At the PET-OMat-S (machine-learned potential) level, ω-niobium metal (#191) shows a cell volume V of 56.14 Å³ and a number of atoms in the cell of 3.
According to MACE-MPA-0 (machine-learned potential), tetragonal Sr2PbTiO6 (#123) has a unit-cell volume of 140.0 Å³ and a number of atoms in the cell of 10.
According to PBEsol, cubic VMn (#221) has a volume of the conventional unit cell of 22.84 Å³, a number of atoms in the cell of 2 and a volume per atom of 11.42 Å³.
According to r2SCAN, monoclinic Sc7Pt2S2 (#12) has a conventional cell volume of 454.3 Å³, a number of formula units Z of 2 and a volume per atom of 20.65 Å³.